First-principles data

rhombohedral AlGeSe (space group R-3m) by r²SCAN+rVV10 => Al-projected mean phonon frequency 292 1/cm, Ge-projected mean phonon frequency 196 1/cm, Se-projected mean phonon frequency 140 1/cm